First-principles data

[hybrid DFT (HSE06)] K3CeSb2Te6 in C2/m, no. 12: calculated band gap = 2.03 eV
[r2SCAN+SOC] Ag2HgGeSe2S2 in Fmm2, no. 42, p-type transport (remark: The undoped crystal's own electrons and holes change the coefficient by 10 μV/K or more up to 10¹⁸ per cm³ at 300 K, up to 10¹⁹ at 600 K and up to 10²⁰ at 900 K, and the second set's often at heavier doping and lower temperature too. Those values, of which some even have their sign reversed, hang on the gap, and on giving electrons and holes the same relaxation time. r2SCAN usually makes a gap too narrow. HSE06 gives these bands a gap of 0.82 eV): S (300 K, doping 1e+18 cm⁻³) = 545 μV K⁻¹, S (300 K, doping 1e+19 cm⁻³) = 388 μV K⁻¹, S (300 K, doping 1e+20 cm⁻³) = 213 μV K⁻¹, S (300 K, doping 1e+21 cm⁻³) = 79 μV K⁻¹